Simulation summary

## ZrFeSi2 [Cmce]
DFT-r2SCAN results
elastic constant C<sub>11</sub>: 288 GPa
elastic constant C<sub>12</sub>: 45.2 GPa
elastic constant C<sub>13</sub>: 67.4 GPa
elastic constant C<sub>22</sub>: 278 GPa
elastic constant C<sub>23</sub>: 72.7 GPa
elastic constant C<sub>33</sub>: 333 GPa

## AgIn<sub>0.5</sub>Al<sub>0.5</sub>O<sub>2</sub> [R-3m], random alloy
DFT-HSE06 results
calculated band gap in the presence of spin-orbit coupling: 2.16 eV
smallest direct gap among the calculated k-points: 4.28 eV
calculated bandgap bowing coefficient b: 0.18 eV